First-principles data

monoclinic CsNaLa2O4 (P21/m) was studied in r2SCAN+rVV10, where its cell volume V equals 300.5 Å³ and its number of formula units Z equals 2. monoclinic CoNiAl2 (P21/m) was studied in r²SCAN, where its cell volume V equals 96.25 Å³, its number of formula units Z equals 2 and its volume per atom equals 12.03 Å³. Within r2SCANh, rhombohedral CsLuS2 (R-3m) is found to have a cell volume V (hexagonal axes) of 333.7 Å³ and a number of formula units Z of 3. tetragonal Sc2Mg2Hf (I4/mmm) was studied in r²SCAN, where its cell volume V (Z = 2) equals 231.6 Å³. Within HSE12, orthorhombic Ta3B4 (Immm) is found to have a cell volume V of 143.3 Å³ and a number of formula units Z of 2. Within PBEsol, PtPdGeSi (P21/m) is found to have a cell volume V (Z = 2) of 123.2 Å³. orthorhombic YAlGa (Cmcm) was studied in PBEsol, where its cell volume V equals 243.0 Å³ and its number of atoms in the cell equals 12. Within PET-OMAD-S (machine-learned potential), ilmenite lithium metaniobate is found to have a cell volume V (hexagonal axes) of 330.8 Å³ and a number of atoms in the cell of 30. monoclinic MnFe5CoGe (Pm) was studied in PBEsol, where its cell volume V equals 178.3 Å³ and its number of atoms in the cell equals 16. Within r2SCAN+rVV10, MgYRh4 (F-43m) is found to have a cell volume V of 399.3 Å³ and a number of formula units Z of 4. Within AM05, FeTe2O5Br (P21/c) is found to have a cell volume V (72 atoms) of 1220 Å³. rhombohedral AgBC4PN3 (R3m) was studied in r²SCAN, where its cell volume V (hexagonal axes) equals 611.0 Å³ and its number of formula units Z equals 3. Sr2YPd3Sb4 (P-4m2) was studied in r2SCAN+rVV10, where its cell volume V equals 251.4 Å³, its number of atoms in the cell equals 10 and its volume per atom equals 25.14 Å³. tetragonal W3MoO12 (I4mm) was studied in SevenNet-l3i5 (machine-learned potential), where its cell volume V equals 464.0 Å³ and its number of formula units Z equals 2. rhombohedral LiCuMg3S4 (R3m) was studied in r²SCAN, where its cell volume V (hexagonal axes, Z = 3) equals 444.7 Å³. monoclinic C6H13O3P (P21/m) was studied in r2SCAN+rVV10, where its cell volume V equals 375.8 Å³ and its number of formula units Z equals 2. Pb7SnTe8 (Fm-3m) was studied in r2SCAN+rVV10, where its cell volume V (64 atoms) equals 2168 Å³ and its volume per atom equals 33.88 Å³. Within r2SCAN+rVV10, rhombohedral K3Tl3As2 (R32) is found to have a cell volume V (hexagonal axes) of 891.6 Å³, a number of formula units Z of 3 and a volume per atom of 37.15 Å³. Within GFN1-xTB (tight binding), monoclinic ordered In0.5Ga1.5O3 (Cm) is found to have a cell volume V (20 atoms) of 237.1 Å³. trigonal LiCrVF6 (P-31c) was studied in r2SCAN+rVV10, where its cell volume V (18 atoms) equals 191.0 Å³ and its volume per atom equals 10.61 Å³. rhombohedral BiAlO3 (R32) was studied in MACE-MPA-0 (machine-learned potential), where its cell volume V (hexagonal axes, 30 atoms) equals 374.7 Å³. Within HSEsol, tetragonal germanium ditelluride (I-42d) is found to have a cell volume V (Z = 4) of 402.0 Å³ and a volume per atom of 33.50 Å³. Within PBEsol, tetragonal InPS4 (I-4) is found to have a cell volume V of 286.6 Å³ and a number of atoms in the cell of 12. Nb2CuCS2 (P3m1) was studied in HSE06, where its cell volume V equals 87.50 Å³, its number of atoms in the cell equals 6 and its volume per atom equals 14.58 Å³. monoclinic Cd2Sn3O8 (C2/m) was studied in WC, where its cell volume V (Z = 2) equals 361.6 Å³. Within r²SCAN, Pt3Si (C2/m) is found to have a cell volume V (Z = 4) of 238.2 Å³ and a volume per atom of 14.89 Å³. orthorhombic NiPtS2 (Pmna) was studied in r2SCANh, where its cell volume V equals 136.9 Å³ and its number of atoms in the cell equals 8. cubic AgCuPdBi (F-43m) was studied in WC, where its cell volume V (16 atoms) equals 280.7 Å³. SbTe3 (R3m) was studied in PET-MAD-S 1.6 (machine-learned potential), where its cell volume V (hexagonal axes, 12 atoms) equals 378.4 Å³. Within r2SCAN+rVV10, tetragonal NbSeF2 (P4/nmm) is found to have a cell volume V of 630.7 Å³ and a number of formula units Z of 8. rhombohedral GaAlPSb (R3m) was studied in PBEsol, where its cell volume V (hexagonal axes) equals 295.4 Å³ and its number of formula units Z equals 3. Within r²SCAN, hexagonal Ag2(NO3)F (P-6m2) is found to have a cell volume V (Z = 1) of 99.82 Å³ and a volume per atom of 14.26 Å³.